Simulation summary

2H-copper gallium oxide in P6_3/mmc, #194
functional: vdW-DF-cx
unit cell volume (8 atoms): 89.17 Å³
volume per atom: 11.15 Å³

trigonal In6N3PAs2 in P3m1, #156
functional: r²SCAN
unit cell volume (Z = 2): 506.2 Å³

rhombohedral copper germanide Cu5Ge in R32, #155
functional: PET-OMat-S (machine-learned potential)
unit cell volume (hexagonal axes): 223.1 Å³
number of formula units Z: 3

tetragonal Co-Pt-Al compound Co2PtAl3 in P4/mmm, #123
functional: r²SCAN
unit cell volume (Z = 1): 73.90 Å³

cubic barium titanium tin oxide Ba2TiSnO6 in Fm-3m, #225
functional: vdW-DF-C09
unit cell volume: 539.6 Å³
number of formula units Z: 4
volume per atom: 13.49 Å³

BaDy2CuO5 in Pnma
functional: LDA
unit cell volume: 465.5 Å³
number of formula units Z: 4
volume per atom: 12.93 Å³

monoclinic Ba-Tl-In-Bi compound Ba4Tl3InBi4 in Cm, #8
functional: r²SCAN
unit cell volume (24 atoms): 971.3 Å³
volume per atom: 40.47 Å³

PbSi3GeC5 in R3m
functional: PET-OMat-S (machine-learned potential)
unit cell volume (hexagonal axes): 368.7 Å³
number of formula units Z: 3

orthorhombic ordered Si0.25Ge0.75SSe in Imm2, #44
functional: rVV10
unit cell volume (24 atoms): 619.3 Å³

monoclinic cobalt zinc boride Co3ZnB2 in C2/m, #12
functional: r²SCAN
unit cell volume (24 atoms): 218.4 Å³
volume per atom: 9.100 Å³

orthorhombic cesium rubidium carbide CsRbC2 in Pnma, #62
functional: r²SCAN
unit cell volume: 470.9 Å³
number of formula units Z: 4

orthorhombic ordered MgS0.5Se0.25Te0.25 in Cmmm, #65
functional: PET-OMAD-S (machine-learned potential)
unit cell volume: 324.6 Å³
number of atoms in the cell: 16